First-principles data

Crystal, Space group, Method, Magnetic moment [μB/formula unit]
Zn(OH)F, R3m, r2SCAN+rVV10, 0.00